| Formula | Space group | Method | Result |
|---|---|---|---|
| La3SCl3 | Pm-3m | r2SCAN+rVV10 | unit cell volume 194.7 Å³; number of atoms in the cell 7 |
| CdAl2Te4 | Fd-3m | MACE-MPA-0+D3(BJ) (machine-learned potential) | volume of the unit cell 1610 Å³; number of formula units Z 8; volume per atom 28.75 Å³ |
| Ti2N2O | Cc | MACE-MPA-0 (machine-learned potential) | cell volume (20 atoms) 213.1 Å³ |
| LaCu3Ti4O12 | Immm | HSE06 | unit cell volume 414.4 Å³; number of atoms in the cell 40 |